We ran DFT (r2SCAN) on Y2Ni2Se (R-3m, rhombohedral) and found that its magnetic moment is 0.00 μB per atom.
We ran DFT (r2SCAN) on MnBeSe2 (I-42d, tetragonal) (remark: not the ground state) and found that its magnetic moment is 1.25 μB per atom.
When Sr2YTaO6 (P21/c) is calculated with hybrid DFT (HSE06), the magnetic moment is 0.00 μB per atom.
When NbCoNiRu (Pmmm, orthorhombic) is calculated with DFT (r2SCAN), the magnetic moment is 0.38 μB per atom.
We ran DFT (r2SCAN) on MnTi3Te6 (R-3, rhombohedral) and found that its magnetic moment is 0.29 μB per atom.
We ran r2SCAN+rVV10 on InSiSe3 (C2/m, monoclinic) and found that its magnetic moment is 0.00 μB per atom.
We ran r2SCAN+rVV10 on VPdCuP2 (Pmn21, orthorhombic) (remark: the magnetic order is undecided) and found that its magnetic moment is 0.00 μB per atom.
When VSb3S6 (Pmn21) is calculated with r2SCAN+rVV10, the magnetic moment is 0.20 μB per atom.